At the r²SCAN+rVV10 level, tetragonal Ag2Pd3Zn (P4/mmm) shows a unit cell volume of 90.56 Å³ and a number of formula units Z of 1.
At the r2SCAN meta-GGA level, monoclinic Ti3Nb3Ta2C6 (Pm) shows a unit cell volume of 169.4 Å³ and a number of formula units Z of 1.
At the DFT (PBEsol) level, tetragonal Lu2RhNi (P4/mmm) shows a unit cell volume (4 atoms) of 70.71 Å³.
At the r2SCAN meta-GGA level, rhombohedral Ni4Al7Se2 (R-3m) shows a unit cell volume (hexagonal axes) of 1287 Å³ and a number of atoms in the cell of 78.
At the DFT (PBEsol) level, AlAgCu2 (P4mm) shows a unit cell volume (4 atoms) of 53.86 Å³.
According to HSE12s, Li4ZrS4 (I-42m) has a unit cell volume (18 atoms) of 394.1 Å³.
According to DFT-LDA, tetragonal W2Al3 (I4/mmm) has a unit cell volume of 149.6 Å³, a number of atoms in the cell of 10 and a volume per atom of 14.96 Å³.
According to r2SCAN meta-GGA, triclinic Ir2AlInO8 (P-1) has a unit cell volume of 130.1 Å³ and a number of atoms in the cell of 12.
According to MS-PBEl, trigonal TaNbInC (P-3m1) has a unit cell volume (8 atoms) of 124.7 Å³.
According to PET-OMAD-S (machine-learned potential), cubic K3Sb (Fm-3m) has a unit cell volume of 588.8 Å³ and a number of atoms in the cell of 16.
According to HISS, orthorhombic Ba3Sr5Ca2Zn2 (Imm2) has a unit cell volume (24 atoms) of 1165 Å³ and a volume per atom of 48.52 Å³.
At the r2SCAN meta-GGA level, rhombohedral Na3ZrSbO6 (R-3c) shows a unit cell volume (hexagonal axes, 66 atoms) of 887.0 Å³.